Compound, Symmetry, Method, Remark, Result
MoCrO5, "P-1, triclinic", r2SCAN+U, -, total magnetic moment per formula unit 0.00 μB
GaCoFeCrC, "Pmmm, orthorhombic", r2SCAN meta-GGA, another spin order may be lower, magnetic moment 4.60 μB/formula unit
AuPd2Ni2, "P-3m1, trigonal", r2SCAN meta-GGA, -, total spin moment per formula unit 0.00 μB
Cd2Cs, "I4/mmm, tetragonal", r2SCAN meta-GGA, -, net magnetic moment 0.00 μB/formula unit
BaNi2Fe2N4, P2, r2SCAN meta-GGA, -, magnetic moment per formula unit 3.70 μB
RaZrF6, Fm-3m, r2SCAN meta-GGA, -, total spin moment per formula unit 0.00 μB
OsFe2V, "F-43m, cubic", r2SCAN meta-GGA, -, magnetic moment per formula unit 5.09 μB
RhNa9Si6O18, "R3, rhombohedral", r2SCAN+rVV10, -, magnetic moment 0.00 μB/formula unit
RhRb4O4, "I4/m, tetragonal", r2SCAN meta-GGA, -, magnetic moment per formula unit 0.00 μB
Dy2MnPdO6, P21/c, r2SCANh, 4f moments left out, net moment per formula unit 0.00 μB
Al2Cr3B2, "Cmmm, orthorhombic", MVS, not the ground state, total magnetic moment 3.70 μB/formula unit
MnCr3As4, "P2/m, monoclinic", r2SCAN meta-GGA, -, total magnetic moment per formula unit 13.02 μB
NiKF5, "P21, monoclinic", r2SCAN meta-GGA, -, magnetic moment 0.00 μB/formula unit
FeRbIO6, "P312, trigonal", r2SCAN+U, the magnetic order is undecided, total magnetic moment 4.00 μB/formula unit
PdTe5, "P-3m1, trigonal", r2SCAN meta-GGA, -, magnetic moment 0.00 μB per formula unit
Sr3RhO5, Pmc21, r2SCAN meta-GGA, the magnetic order is undecided, magnetic moment 3.00 μB/formula unit
Ni6TiGe6, "P6/mmm, hexagonal", HSE06 hybrid DFT, another spin order may be lower, magnetic moment per formula unit 3.28 μB
Ca3FeO4F, I4/mcm, PBE+U, -, magnetic moment per formula unit 0.00 μB
Ba2MgCu2, Immm, r2SCAN meta-GGA, -, magnetic moment per formula unit 0.31 μB
spinel Cr2NiO4, "Fd-3m, cubic", revPBE, -, net magnetic moment 4.00 μB per formula unit
Li3AmAs2, P-3m1, r2SCAN meta-GGA, -, total magnetic moment 0.00 μB per formula unit
Cu2SrBaS3, "Pnma, orthorhombic", r2SCAN meta-GGA, -, magnetic moment per formula unit 0.00 μB
NiZnMg2O4, "Cmmm, orthorhombic", SCAN, not the ground state, total magnetic moment per formula unit 2.0 μB
V2AlGaO8, "C2, monoclinic", r2SCAN meta-GGA, -, magnetic moment 0.00 μB per formula unit